First-principles data

According to r²SCAN with HSE06 band edges, a S-on-Ga antisite defect (S_Ga) in GaPSeS3 (space group #1) has a ZPL position for electron capture by a center of charge 0 of 1.90 eV, a Franck–Condon relaxation energy on electron trapping by the 0 charge state of 0.69 eV, an avg. phonon energy (e⁻ capture at q = 0) of 31 meV, a classical barrier for electron capture by multiphonon emission at a center of charge 0 of 0.53 eV, a PL peak position for radiative electron capture by the 0 charge state of 1.21 eV and a full width at half maximum of the emission band at 300 K for electron capture at charge 0 of 0.47 eV.

According to hybrid DFT (HSE06), RbKAgAs (space group #11) has a calculated minimum vertical band gap of 1.785 eV and a hole effective mass (harmonic mean over directions) of 2.252 m_0.